First-principles data

r2SCAN run on tetragonal Mg8NiIn5 (#82) finished: interband ε2 (3 eV) = 6.7, interband ε2 (5 eV) = 1.5
r2SCAN run on orthorhombic NaCdSb (#62) finished: magnetic moment = 0.00 μB/atom
vdW-DF3-opt2 run on monoclinic ZnHfS2O (#9) (remark: doubtful: the cell and its end members may not have kept one structure) finished: energy of mixing from ZnHfO3 and ZnHfS3 in the R3c structure = -2.442 meV/atom
r2SCAN run on monoclinic MnSn3S6 (#11) finished: elastic constant (C46) = -6.7 GPa
r2SCAN run on orthorhombic RhVO4 (#30) finished: shear modulus = 88.5 GPa, Young's modulus = 234 GPa, Poisson ratio = 0.32, density = 6.01 g/cm³, hydrostatic bulk modulus = 211 GPa, universal anisotropy index = 0.57
r2SCAN with HSE06 band edges run on Ba2Ga6O11 (Pnnm), Ba vacancy, site 4g at 0.03 0.15 0 (remark: further charges may be stable) finished: zero phonon line (electron capture at charge -1) = 3.23 eV, relaxation energy (electron capture at charge -1) = 1.15 eV, mean phonon energy (electron capture at charge -1) = 57 meV, lower bound on the Huang Rhys factor (electron capture at charge -1) = 20.3, classical barrier to nonradiative capture (electron capture at charge -1) = 0.93 eV, emission peak if radiative (electron capture at charge -1) = 2.08 eV
r2SCAN run on monoclinic W2ReSi6 (#12) finished: density = 10.04 g/cm³, energy above competing phases = 54 meV/atom, cohesive energy = 6.00 eV/atom, states at Fermi level = 0.23 per eV per atom
HSE06 run on rhombohedral K4Sc3PaS8 (#166) finished: calculated band gap = 0.00 eV
HSE06 run on tetragonal RbCeCu2F8 (#97) finished: calculated band gap = 1.85 eV
r2SCAN+U run on double perovskite Nd2CoMnO6 finished: highest phonon frequency = 656 cm-1, highest longitudinal phonon frequency at gamma = 629 cm-1, mean phonon frequency = 332 cm-1, Debye temperature of the mean phonon frequency = 637 K, widest phonon gap = 8 cm-1, zero point energy = 61.8 meV/atom
r2SCAN run on tetragonal Pd5Au4Zn (#123) finished: unscreened plasma energy of free electrons = 6.16 eV, least unscreened plasma energy over polarisations = 5.49 eV, plasmonic quality −ε1/ε2 at 633 nm = 0.46, sunlight absorbed by an opaque piece = 35 %, daylight through a 10 nm film = 29 %, width of hyperbolic range = 0.00 eV
r2SCAN run on tetragonal FeZnAl2 (#123) finished: mean spins with what they induce (Fe) = 0.94 μB